[RPBE] BaPdSn3 in I4mm, (112)-oriented surface (remark: on the Pd side of (112), C next to Pd, O to Ba, Pd and Sn): energy of CO2's fragments side by side in RPBE = 0.65 eV